DFT results

With hybrid DFT (HSE06), we obtain for tetragonal CaK2Nb2O7 in I4/mmm, #139 a computed bandgap of 2.9 eV.
Calculations on triclinic Cd(C4H3N2Cl)2(SCN)2 in P-1, #2 with hybrid DFT (HSE06) yield a computed bandgap of 3.5 eV.
With vdW-DF2, we obtain for the tetragonal Ge2IrLaSi (100) surface in I4mm, #107 (6.6 Å thick film) a computed bandgap of 0.0 eV.
With hybrid DFT (HSE06), we obtain for CaYbSbI in R3m a computed bandgap of 1.3 eV.
With GAM, we obtain for monoclinic Br6HfK2 in C2/m, #12 (same cell size and shape as Tl2HfBr6) a computed bandgap of 3.2 eV.
With hybrid DFT (HSE06), we obtain for Cs2Bi2US6 in C2/m a computed bandgap of 2.7 eV.
Calculations on hexagonal In3Ir2Ti3 in P-62m, #189 with DFT (r2SCAN) yield a computed bandgap of 0.0 eV.
Calculations on monoclinic AuCl5K6 in C2/m, #12 with hybrid DFT (HSE06) yield a computed bandgap of 4.8 eV.
With MS0, we obtain for cubic Pt3Rh in Pm-3m, #221 (P = 4 GPa) a computed bandgap of 0.0 eV.
Calculations on triclinic C10H14CuN4O12 in P-1, #2 with hybrid DFT (HSE06) yield a computed bandgap of 4.3 eV.
With HISS, we obtain for tetragonal LaNSc2Zn in P4/mmm, #123 a computed bandgap of 0.0 eV.
With DFT (r2SCAN), we obtain for tetragonal In2PTe in P4/mmm, #123 a computed bandgap of 0.0 eV.
Calculations on orthorhombic At5Cs2V in Fmm2, #42 with r2SCAN+rVV10 yield a computed bandgap of 0.6 eV.
With hybrid DFT (HSE06), we obtain for orthorhombic AlBaCuSeTe2 in Cmc21, #36 a computed bandgap of 0.8 eV.
Calculations on monoclinic Al2Au3Pd in C2/m, #12 with DFT (r2SCAN) yield a computed bandgap of 0.0 eV.
Calculations on the (100) surface of VBiO3 in Pnma (11.2 Å film) with hybrid DFT (HSE06) yield a computed bandgap of 2.0 eV.
Calculations on a random alloy of CuBS0.75Se1.25 in I-42d, No. 122 with hybrid DFT (HSE06) yield a computed bandgap of 2.4 eV.
Calculations on orthorhombic CdMg2Te3 in Cmc21, #36 with DFT (r2SCAN) yield a computed bandgap of 2.5 eV.
Calculations on Mg2CdZnSe4 in I-42m with DD-r2SCANH with spin-orbit coupling yield a computed bandgap of 3.2 eV.
Calculations on tetragonal CeO4Th in I41/amd, #141 with hybrid DFT (HSE06) yield a computed bandgap of 3.5 eV.
Calculations on monoclinic Rb2Se4SrZr in P2/m, #10 with hybrid DFT (HSE06) yield a computed bandgap of 1.6 eV.
With r2SCAN+rVV10, we obtain for MgAgAs-type AuPbY a computed bandgap of 0.0 eV.
With hybrid DFT (HSE06), we obtain for RbLiSnSb2 in I-4m2 a computed bandgap of 0.1 eV.
With DD-r2SCANH with spin-orbit coupling, we obtain for monoclinic AgAlCdTe3 in Cm, #8 a computed bandgap of 1.5 eV.